First-principles data

Q: What does r²SCAN+U give for BaBi<sub>2</sub>CoO<sub>10</sub>P<sub>2</sub> (space group P2<sub>1</sub>/c)?
A: The hole mass (along b) is 11 m_e and the hole mass (along c) is 12 m_e.

Q: What does r2SCAN give for Au8Zn2Ga (space group C2/m)?
A: The colour CIELAB (L*) is 87, the colour CIELAB (a*) is 0.00, the colour CIELAB (b*) is 6 and the colour CIELAB (C*) is 6.

Q: What does r2SCAN give for In<sub>2</sub>Pd<sub>8</sub>Sb (space group C2/m)?
A: The interband ε2 (0.5 eV) is 59, the interband ε2 (0.75 eV) is 34, the interband ε2 (1 eV) is 20, the interband ε2 (1.25 eV) is 18, the interband ε2 (1.5 eV) is 15 and the interband ε2 (2 eV) is 13.

Task: estimate the r²SCAN+rVV10 result for Na<sub>3</sub>Pu<sub>3</sub>Se<sub>8</sub>Sn (space group R-3m).
Answer: mean Bader basin volume (Na) 9.6 Å³, mean Bader basin volume (Pu) 21.4 Å³, mean Bader basin volume (Sn) 18.1 Å³ and mean Bader basin volume (Se) 37.2 Å³

Q: What does r2SCAN give for SnB4O7 (space group Pmn21) (at 600 K)?
A: The lattice thermal conductivity within one 100 nm grain (a) is 2.7 W/(m K), the lattice thermal conductivity within one 100 nm grain (b) is 4.3 W/(m K) and the lattice thermal conductivity within one 100 nm grain (c) is 4.2 W/(m K).

Task: estimate the GAM result for BiGeLiSe<sub>3</sub> (space group P3m1).
Answer: elastic constant C11 60.07 GPa, elastic constant C12 24.58 GPa, elastic constant C13 10.88 GPa, elastic constant C33 24.16 GPa and elastic constant C44 -5.12 GPa

Q: What does r²SCAN+rVV10 give for BCl<sub>5</sub>Na<sub>2</sub> (space group Cm)?
A: The distance to the next valence band is 0.00 eV.

Task: estimate the r2SCAN result for SrGa2Al3TaO11 (space group P63mc).
Answer: shear modulus 73.8 GPa and Young's modulus 193 GPa

Task: estimate the HISS result for bismuth(III) arsenate (BiAsO<sub>4</sub>) (space group Pbcn).
Answer: computed band gap 4.96 eV

Task: estimate the r2SCAN result for Au<sub>2</sub>Pd<sub>9</sub>Zn (space group P4/mmm).
Answer: mean Bader charge (Pd) -0.03 e, mean Bader charge (Au) -0.16 e and mean Bader charge (Zn) 0.59 e

Task: estimate the r2SCAN result for the RhZn<sub>7</sub> (110) surface (space group Fm-3m).
Answer: work function 4.30 eV

Task: estimate the r2SCAN result for Cu<sub>3</sub>Te<sub>2</sub> (space group P4mm).
Answer: resistivity times mean free path along worst axis 29.7 ×10⁻¹⁶ Ω m²

Task: estimate the PBEsol result for hexagonal hafnium diboride.
Answer: density of states within about 0.4 eV of the Fermi level 0.089 states/eV per atom

Task: estimate the r²SCAN + spin-orbit coupling result for CdGaSm (space group P-62m) (remark: The undoped crystal's own electrons and holes change the coefficient by 10 μV/K or more up to 10²⁰ per cm³ at 300 K, up to 10²¹ at 600 K and up to 10²¹ at 900 K, and the second set's often at heavier doping and lower temperature too. Those values, of which some even have their sign reversed, hang on the overlap, and on giving electrons and holes the same relaxation time. r2SCAN can close a real gap. In the DFT code and without spin-orbit coupling, HSE06 gives these bands no gap).
Answer: undoped Seebeck coefficient (a, 300 K) -4 μV/K, undoped Seebeck coefficient (a, 600 K) -17 μV/K, undoped Seebeck coefficient (a, 900 K) -27 μV/K, undoped Seebeck coefficient (c, 300 K) -24 μV/K, undoped Seebeck coefficient (c, 600 K) -31 μV/K and undoped Seebeck coefficient (c, 900 K) -22 μV/K

Q: What does r2SCAN give for CaPtRuSi<sub>2</sub> (space group I-4m2)?
A: The elastic constant (C11) is 271 GPa, the elastic constant (C12) is 109 GPa, the elastic constant (C13) is 72.9 GPa, the elastic constant (C33) is 212 GPa, the elastic constant (C44) is 81.0 GPa and the elastic constant (C66) is 129 GPa.

Q: What does r2SCAN give for AsCoZr (space group F-43m) (at a temperature of 600 K)?
A: The cubic forces at classical thermal displacements percent of harmonic is 16, the four phonon percent of heat carrying phonons scattering is 14 and the tunnelling percent of conductivity is 1.

Q: What does r2SCAN give for AlBa<sub>2</sub>Pd<sub>2</sub> (space group Fdd2)?
A: The mean Bader basin volume (Ba) is 28.6 Å³, the mean Bader basin volume (Pd) is 30.3 Å³ and the mean Bader basin volume (Al) is 19.0 Å³.

Q: What does r²SCAN + spin-orbit coupling give for mobile holes (h⁺) in Ruddlesden-Popper Ba<sub>2</sub>O<sub>4</sub>Zr (space group I4/mmm)?
A: The Seebeck coefficient at 600 K (doping 1e+18 per cm³) is 789 μV/K, the Seebeck coefficient at 600 K (doping 1e+19 per cm³) is 591 μV/K, the Seebeck coefficient at 600 K (doping 1e+20 per cm³) is 393 μV/K and the Seebeck coefficient at 600 K (doping 1e+21 per cm³) is 200 μV/K.

Q: What does GW (G₀W₀@PBE) give for Cl<sub>8</sub>Ge<sub>3</sub> (space group F-43c) (P = 6 GPa)?
A: The computed band gap is 6.02 eV.

Q: What does r2SCAN give for ScPt5Sb (space group P4/mmm) (+3.6% uniaxial strain along [100])?
A: The computed band gap is 0.00 eV.

Task: estimate the HSE06 result for the La<sub>10</sub>S<sub>19</sub> (101) surface (space group P4<sub>2</sub>/n) (half a plane of S termination above LaS, from the bulk band edges).
Answer: surface electron affinity 3.88 eV

Task: estimate the r2SCAN result for NbTc<sub>2</sub>Zr (space group P4/mmm).
Answer: colour CIELAB (L*) 80, colour CIELAB (a*) -3, colour CIELAB (b*) -2 and colour CIELAB (C*) 3

Task: estimate the r2SCAN result for Au<sub>2</sub>CuPt (space group P4mm) (remark: metallic, and in good metals electrons carry most of the heat).
Answer: bulk over shear modulus 4.88, longitudinal sound speed 3.61 km/s, transverse sound speed 1.45 km/s, mean sound speed 1.64 km/s, Debye temperature 196 K and minimum lattice thermal conductivity 0.58 W/(m K)

Q: What does r2SCAN give for a neutral O monovacancy (site 3 of 5) in AgCr<sub>2</sub>H<sub>4</sub>O<sub>10</sub>Sc (space group P-1) (relative to the pure elements, supercell of 36 atoms) (remark: doubtful)?
A: The defect formation energy is 2.33 eV.